| Compound | Symmetry | Case | Method | Electronic specific-heat coefficient γ [mJ/(mol K²)] |
|---|---|---|---|---|
| Co<sub>7</sub>Al | Fm-3m | - | PBEsol+DMFT | 90.16 |
| BaVNiP<sub>2</sub> | I-4m2 | +1% biaxial strain in the (001) plane | PBEsol+DMFT | 27.385 |